First-principles data

r²SCAN gives Ba₂CaNb₃O₉ [P3̄m1, trigonal] a density of 6.07 g/cm³, an energy above competing phases of 59 meV/atom, a cohesive energy of 6.46 eV/atom and a states at Fermi level of 0.24 per eV per atom. r²SCAN predicts that ordered Zn₀.₅Cd₀.₅Te [P4̄m2, tetragonal] (remark: doubtful: it includes the strain energy of another functional's geometry) has an energy of mixing from CdTe and ZnTe in the F-43m structure of 12.49 meV/atom. r²SCAN+U predicts that Fr2CoO3 [C2/m] has a density of 6.56 g/cm³ and an energy above competing phases of 12 meV/atom. the Wannier-Mott model (on r²SCAN's masses and permittivity) gives copper(I) bromide [Cmcm, orthorhombic] a radius of the exciton by the Wannier-Mott model of 9.1 Å and a binding energy of the exciton by the Wannier-Mott model of 0.189 eV. r²SCAN predicts that Li2AuGe [F-43m] has a density of 7.99 g/cm³, an energy above competing phases of -34 meV/atom, a cohesive energy of 3.11 eV/atom and a states at Fermi level of 0.25 per eV per atom. PET-OMAD-S (machine-learned potential) predicts that tin [P6₃/mmc, hexagonal] has an elastic constant C44 of 15.55 GPa, a Poisson's ratio (Hill average) of 0.316, a Vickers hardness (empirical estimate) of 2.623 GPa, a longitudinal speed of sound in a polycrystal of 3.373 km/s, a transverse speed of sound in a polycrystal of 1.751 km/s and an elastic Debye temperature of 178.7 K. In the lab, Sn (I41/amd) shows a Poisson's ratio of 0.33 (293 K, annealed), a Vickers hardness of 0.05 GPa and a longitudinal speed of sound of 3300 m/s (293 K). In the lab, Sn (phase not stated) shows a Debye temperature of 200 K (metallic tin). In the lab, Sn (β-Sn (white), I41/amd) shows a transverse speed of sound of 1650 m/s (293 K). r²SCAN gives LuSn₂NbO₆ [R3m, rhombohedral] a density of 6.78 g/cm³, an energy above competing phases of 158 meV/atom and a cohesive energy of 5.89 eV/atom. PBE+U gives Rb₂MnO₃ [C2/c, monoclinic] a net magnetic moment of 0.00 μB per atom.